Calculations on a Gd3CuO6(221) slab (space group Cmc21) with DFT-r2SCAN (remark: may be polar) yield a surface energy of 1.02 J/m2.
Calculations on amorphous Ge20Si22Te58 with DFT-r2SCAN (remark: a learned potential made the glass) yield a static dielectric constant of 16.075.
Calculations on Sr3Pt2Si4 (space group C2/m) with DFT-r2SCAN yield an interband ε2 (0.5 eV) of 29, an interband ε2 (0.75 eV) of 31, an interband ε2 (1 eV) of 14, an interband ε2 (1.25 eV) of 12, an interband ε2 (1.5 eV) of 10 and an interband ε2 (2 eV) of 12.
Calculations on SrGaAsO (space group P63mc) (at 600 kelvin) with DFT-r2SCAN yield a frequency below which heat is carried (50%) of 69 cm-1 and a frequency below which heat is carried (90%) of 142 cm-1.
Calculations on the (010) surface of BaAgSbSe3 (space group P21/m) (10.6 Å film) with HISS+SOC (remark: doubtful: it includes the strain energy of another functional's geometry) yield a surface energy of 0.43 J/m2.
With DFT-r2SCAN, we obtain for the (101) surface of Ti6Al2N (space group I4/mmm) a surface energy of 1.96 J/m2.
With AM05, we obtain for Mg4La2PtCd (space group Amm2) a formation energy of -0.39 eV/atom.
Calculations on the Sb self-interstitial in ordered In0.75Al0.25Sb (space group P-43m) with DFT-HSE06 yield a transition level above valence band (+1/0) of 0.67 eV and a transition level below conduction band (+1/0) of 0.17 eV.
With r²SCAN+U shifted to the HSE06 gap, we obtain for Fe2HfSnO6 (space group P1) a calculated onset above band gap of 0.78 eV, an onset of direct absorption at 10 per μm of 4.93 eV, a direct absorption at 589 nm of 0.00 per μm and an efficiency of an ideal solar cell 0.5 μm thick by direct absorption of 2.2 %.
Calculations on BiIrS (space group P213) with HSE06 with spin-orbit coupling where it matters, at 300 K yield a density-of-states mass of the holes in HSE06 of 1.30 mₑ.
With evGW0@r²SCAN, we obtain for CuAu-ordered copper indium sulfide (space group P-4m2) (+1.6% biaxial strain in (001), no Poisson relaxation) an onset of strong absorption (10 per μm) of 1.903 eV, a reflectance at 589 nm of 25.95 %, a refractive index at 589 nm of 2.885, an extinction coefficient at 589 nm of 0.699, a refractive index at 193 nm of 2.073 and an extinction coefficient at 193 nm of 1.837. When unstrained CuInS2 (chalcopyrite, I-42d) is measured, the refractive index is 2.6.
With r²SCAN+SOC, we obtain for holes in Rb3OBr (space group Pm-3m) (remark: The undoped crystal's own electrons and holes change the coefficient by 10 μV/K or more up to 10¹⁸ per cm³ at 600 K and up to 10¹⁹ at 900 K, and the second set's often at heavier doping and lower temperature too. Those values, of which some even have their sign reversed, hang on the gap, and on giving electrons and holes the same relaxation time. r2SCAN usually makes a gap too narrow. HSE06 gives these bands a gap of 1.61 eV) a Seebeck coefficient at 300 K (doping 1e+18 per cm³) of 720 μV/K, a Seebeck coefficient at 300 K (doping 1e+19 per cm³) of 522 μV/K, a Seebeck coefficient at 300 K (doping 1e+20 per cm³) of 328 μV/K and a Seebeck coefficient at 300 K (doping 1e+21 per cm³) of 157 μV/K.